* Mn₄O₁₀H₁₁F₇ (No. 2): r²SCAN+rVV10 formation energy per atom -1.70 eV/atom
* In₃AuBa₄ (No. 123): DFT-r2SCAN volume dependence of the magnetic moment, ∂ln m/∂ln V 8.35, B 25.3 GPa
* In₄PdCa (No. 63): DFT-r2SCAN lowest principal resistivity ρ_min at room temperature (phonon scattering only) 11.97 μΩ·cm
* Ni₂CaP₄ (No. 139): DFT-r2SCAN lightness in the CIE L*a*b* color space 70, colour parameter a* -1, CIELAB yellow-blue coordinate b* 4, chroma in the CIE L*a*b* colour space 4
* Ni₃P(110) grown on Cu₂SnS₃(010): r²SCAN+rVV10 minimum distance across the interface d_min 2.18 Å, interface dipole potential -0.114 eV
* PdInGa4 (I4/mcm): DFT-r2SCAN Drude plasma frequency 4.91 eV, root-mean-square Fermi velocity 8.57 ×10⁵ m/s, product of electrical resistivity ρ and carrier mean free path λ 18.5 ×10⁻¹⁶ Ω m², plasma frequency along the direction where it is lowest 4.10 eV, Drude plasma energy (maximum over directions) 6.23 eV, figure of merit ρλ along the optimal transport axis 12.5 ×10⁻¹⁶ Ω m²
* VMo3 (Fm-3m), (110) surface, 4.4 Å film: r²SCAN+SOC γ_surf 3.01 J/m^2
* Y2Ag2Te3S (Cm): r²SCAN+rVV10 avg. Bader charge (Ag) 0.16 e, avg. Bader charge (Y) 1.91 e, avg. Bader charge (Te) -0.96 e, avg. Bader charge (S) -1.26 e
* wurtzite BeO (No. 186), O-site F complexed with a missing O atom: DFT-HSE06 (remark: F_O–v_O(-2) has rearranged away from the named sites; shallow levels aren't counted) lowest charge at which the defect is stable -2 e
* HfZnN₂ (No. 156): a fit to the RPA's screening (on r²SCAN's bands) reciprocal screening length 1.45 Å⁻¹
* CdZnO2 (P-4m2): HSE06+SOC thermoelectric power of the undoped crystal at 900 K with density-of-states scattering -786 μV/K
* IrNiO₄ (No. 13): r²SCAN+U computed minimum direct energy gap 0.19 eV, computed energy gap including spin-orbit interaction 0.15 eV
* Fe2IrPt9 (P4/mmm): DFT-r2SCAN (remark: metallic, and in good metals electrons carry most of the heat) bulk modulus divided by modulus of rigidity 2.86, P-wave velocity VP 4.46 km/s, S-wave velocity VS 2.18 km/s, average sound velocity 2.45 km/s, characteristic Debye temperature Θ 297 K, amorphous limit of the lattice thermal conductivity 0.81 W m⁻¹ K⁻¹
* C₁₃H₁₆Ru (No. 2), at 4 GPa: vdW-DF-cx computed minimum direct band gap 3.176 eV
* a-Sr–Ti–O (20 at.% Sr, 20 at.% Ti and 60 at.% O), Ti-site Ge, mean over sites: DFT-HSE06 (remark: this method missed its lab check; a learned potential made the glass; only 2 of 6 sites gave a value) vertical transition level (-1 → 0) relative to the valence band maximum 2.84 eV, vertical (Franck–Condon) -1 → 0 transition level below the CBM 1.98 eV
* PbSr₄O₅ (No. 79): DFT-HSE06 computed energy gap 3.77 eV